- Mg1 P2 Zn2 [No. 164], (112̄0) surface, t_film = 9.8 Å: hybrid DFT (HSE06) surface ionization energy 4.95 eV